Computed values

Formula, Space group, System, Theory, Result, measured
orthorhombic Br1 Cl1 Sn1, "Pnma, No. 62", -, r2SCAN+rVV10, "highest vibration at Γ, without the longitudinal shift 222 cm⁻¹; strongest Raman line between 120 and 400 cm⁻¹ 204 cm⁻¹; scattering efficiency of the strongest Raman line between 120 and 400 cm⁻¹ 705.1 10⁻⁹ per cm and steradian; scattering efficiency of all the Raman lines between 120 and 400 cm⁻¹, longitudinal ones aside 2024.7 10⁻⁹ per cm and steradian; share of the strongest Raman line between 120 and 400 cm⁻¹ in the spectrum's area 16 %", -
orthorhombic Cl2 F2 Ru1, "Cmmm, No. 65", -, r2SCAN+rVV10, net moment 0.00 μB per atom, -
monoclinic Cu1 F6 Fe1, "P21/c, No. 14", -, r2SCAN+U, net moment 0.38 μB per atom, -
monoclinic Cl1 P1 Sr2, "C2/m, No. 12", -, hybrid DFT (HSE06), calculated least direct gap 2.11 eV, -
tetragonal ordered In0.5Al0.5P, "P-4m2, No. 115", -, PET-MAD-S 1.6 (machine-learned potential), mean lattice thermal conductivity at 300 K 33.84 W/(m K); lattice thermal conductivity across the c axis at 300 K 38.10 W/(m K); lattice thermal conductivity along the c axis at 300 K 25.30 W/(m K); mean lattice thermal conductivity at 300 K with a single isotope of each element 33.93 W/(m K), -
β-sodium azide, -, at 6 GPa, DFT-PBEsol, lowest optical phonon at the zone centre (negative if imaginary) 147.6 cm⁻¹, -
tetragonal In1 Pd9, "P4/mmm, No. 123", -, DFT-PBE, density 11.30 g/cm³; energy above competing phases 13 meV/atom; cohesive energy 3.75 eV/atom; states at Fermi level 1.60 per eV per atom, -
tetragonal Ag2 Gd2 Zn1, "P4/mbm, No. 127", -, DFT (r2SCAN), shear modulus 13 GPa; Young's modulus 38 GPa, -
orthorhombic Co2 Ge3 Y3, "Cmcm, No. 63", -, DFT (r2SCAN), volume 19.1 Å³ per atom, -
α-SnSe, Pnma, -, hybrid DFT (HSE06), calculated least direct gap 0.94 eV, smallest direct gap 1.3 eV (bulk)
rhombohedral magnesium germanium phosphide, "R-3m, No. 166", -, SevenNet-l3i5 (machine-learned potential), volume 17.6 Å³ per atom, -
trigonal barium nickel tantalate, "P-3m1, No. 164", -, DFT (r2SCAN), density 7.97 g/cm³; energy above competing phases -49 meV/atom; cohesive energy 6.54 eV/atom, "density 8.017 g/cm³ (1:2 ordered hexagonal perovskite, theoretical density from lattice parameters)"